r2SCAN predicts that a film of ScAg4 on β-Ga2O3 (001) has an areal energy density of the interface of -2.40 J/m².
r2SCAN gives Nb3Pb on 6H-SiC(000-1) an areal energy density of the interface of 1.28 J/m².
r2SCAN predicts that a film of Bi on CdS (000-1) has an areal energy density of the interface of 0.52 J/m².
r2SCAN predicts that a film of Mg on H-terminated diamond (110) has an areal energy density of the interface of -0.16 J/m².
r2SCAN gives a film of Er3Si5 on Si (110), with Te segregated at the interface an areal energy density of the interface of 0.43 J/m².
r2SCAN predicts that NiSi on Si(110), with segregated In has an areal energy density of the interface of 1.30 J/m².
r2SCAN gives PdSi on GaN(000-1) an areal energy density of the interface of 1.01 J/m².
r2SCAN predicts that a film of TaSn2 on AlN (0001) has an areal energy density of the interface of 1.85 J/m².
r2SCAN predicts that RuSb on AlN(000-1) has an areal energy density of the interface of 2.25 J/m².
r2SCAN predicts that a film of Pd2Ga on Si (001) has an areal energy density of the interface of 0.48 J/m².
r2SCAN gives CoSi2 on GaN(000-1) an areal energy density of the interface of 1.85 J/m².
r2SCAN gives a film of ScAg on AlGaN2 (000-1) an areal energy density of the interface of -0.35 J/m².